DFT results

Within r2SCAN+SOC, conduction-band electrons in Cu₂In₂SiS₆ (space group Cc) (remark: The undoped crystal's own electrons and holes change the coefficient by 10 μV/K or more up to 10¹⁸ per cm³ at 900 K, and the second set's often at heavier doping and lower temperature too. Those values hang on the gap, and on giving electrons and holes the same relaxation time. r2SCAN usually makes a gap too narrow. HSE06 gives these bands a gap of 1.69 eV) is found to have a highest power factor over relaxation time (300 K) of 1.8 ×10¹⁰ W/(m K² s), a highest power factor over relaxation time (600 K) of 5.0 ×10¹⁰ W/(m K² s) and a highest power factor over relaxation time (900 K) of 8.8 ×10¹⁰ W/(m K² s).